First-principles data

* NbFeSb [F-43m], Sb vacancy, in the growth that favours it most: r2SCAN with HSE06 band edges formation energy with Fermi level at valence band top (charge 0) 5.62 eV, formation energy with Fermi level at valence band top (charge -1) 6.32 eV, formation energy with Fermi level at valence band top (charge -2) 7.14 eV, formation energy with Fermi level at valence band top (charge -3) 8.06 eV
* AuInS [P21/c], V_S defect, under the most favorable growth conditions for the defect: r2SCAN with HSE06 band edges (remark: further charges may be stable) formation energy with Fermi level at valence band top (charge +2) 0.20 eV, formation energy with Fermi level at valence band top (charge +1) 1.12 eV, formation energy with Fermi level at valence band top (charge 0) 1.58 eV
* BaLaAuSeS2 [Cmcm], N_S defect, under the most favorable growth conditions for the defect: r2SCAN+rVV10 with HSE06 band edges (remark: further charges may be stable) formation energy with Fermi level at valence band top (charge +1) 3.44 eV, formation energy with Fermi level at valence band top (charge -1) 4.84 eV
* ordered Zr0.5Ti0.5S2 [C2/m], V_S defect, 4i site, fractional coordinates 0.12, 0, 0.77, growth regime where this defect forms most readily: r2SCAN+rVV10 with HSE06 band edges (remark: further charges may be stable) formation energy with Fermi level at valence band top (charge +2) -0.47 eV, formation energy with Fermi level at valence band top (charge +1) 0.45 eV
* Ca2Sb2S5 [P21/c], V_S defect, 4e site at (0.5, 0.01, 0.65), most favorable growth conditions for the defect: r2SCAN+rVV10 with HSE06 band edges (remark: further charges may be stable) formation energy with Fermi level at valence band top (charge +2) -0.41 eV, formation energy with Fermi level at valence band top (charge +1) 0.65 eV, formation energy with Fermi level at valence band top (charge 0) 1.10 eV
* Rb2Bi2(SeO3)3F2 [Cm], Nd on Bi's site, site 2a at 0.12 0 0.52, in the growth that favours it most: r2SCAN with HSE06 band edges (remark: further charges may be stable; Its formation energy is below zero at every Fermi level, so either the crystal takes up this defect in bulk, or a competing phase that would limit it isn't listed) formation energy with Fermi level at valence band top (charge 0) -0.26 eV
* terbium sesquisulfide [Pnma], Ca_Tb defect, 4c site (0.19, 0.25, 0.5), most favorable growth conditions for this defect: r2SCAN with HSE06 band edges (remark: further charges may be stable) formation energy with Fermi level at valence band top (charge +1) 0.79 eV, formation energy with Fermi level at valence band top (charge -1) 1.27 eV
* PtIn6Ge2O9 [Fm-3m], V_O defect, 4b site (0.5, 0.5, 0.5), under growth conditions most favorable to the defect: r2SCAN with HSE06 band edges (remark: further charges may be stable) formation energy with Fermi level at valence band top (charge +2) -2.03 eV, formation energy with Fermi level at valence band top (charge +1) -0.36 eV, formation energy with Fermi level at valence band top (charge 0) 1.62 eV
* BaSrAg2Te2F2 [P4mm], O on F's site, in the growth that favours it most: r2SCAN with HSE06 band edges formation energy with Fermi level at valence band top (charge 0) 0.62 eV, formation energy with Fermi level at valence band top (charge -1) 0.69 eV
* Sr3BN3 [P4/mmm], Si on B's site, in the growth that favours it most: r2SCAN with HSE06 band edges formation energy with Fermi level at valence band top (charge -1) 2.90 eV, formation energy with Fermi level at valence band top (charge -2) 4.50 eV
* ordered GaSb0.125As0.875 [F-43m], O_As defect, 24g (0.0, 0.25, 0.25), in the defect's most favourable growth limit: r2SCAN with HSE06 band edges formation energy with Fermi level at valence band top (charge +1) 2.07 eV, formation energy with Fermi level at valence band top (charge 0) 2.59 eV, formation energy with Fermi level at valence band top (charge -1) 2.83 eV
* SrCa2P2 [P-3m1], V_Ca defect, under the most favorable growth conditions for the defect: r2SCAN+rVV10 with HSE06 band edges formation energy with Fermi level at valence band top (charge +4) 1.40 eV, formation energy with Fermi level at valence band top (charge +3) 1.56 eV, formation energy with Fermi level at valence band top (charge +2) 1.80 eV, formation energy with Fermi level at valence band top (charge +1) 2.58 eV, formation energy with Fermi level at valence band top (charge 0) 3.35 eV, formation energy with Fermi level at valence band top (charge -1) 3.53 eV
* InSiO3 [P-31m], N_O defect, under the most favorable growth conditions for the defect: r2SCAN with HSE06 band edges formation energy with Fermi level at valence band top (charge +1) 2.80 eV, formation energy with Fermi level at valence band top (charge 0) 2.70 eV, formation energy with Fermi level at valence band top (charge -1) 4.75 eV
* Ruddlesden-Popper Ca3Ti2O7, La_Ca defect, lattice site 4a (0 0.25 0), growth environment most favourable for its incorporation: r2SCAN with HSE06 band edges (remark: further charges may be stable) formation energy with Fermi level at valence band top (charge +1) -3.78 eV
* ordered Hf0.75Zr0.25O2 [I-42m], Hf_i defect, under the most favorable growth conditions for the defect: r2SCAN with HSE06 band edges (remark: further charges may be stable) formation energy with Fermi level at valence band top (charge +4) -12.31 eV, formation energy with Fermi level at valence band top (charge +3) -8.21 eV, formation energy with Fermi level at valence band top (charge +2) -4.30 eV, formation energy with Fermi level at valence band top (charge +1) 0.28 eV, formation energy with Fermi level at valence band top (charge 0) 4.89 eV
* SrCu2O2 [I41/amd], La_Sr defect, under the most favorable growth conditions for the defect: r2SCAN with HSE06 band edges formation energy with Fermi level at valence band top (charge +1) -0.35 eV, formation energy with Fermi level at valence band top (charge -1) 5.73 eV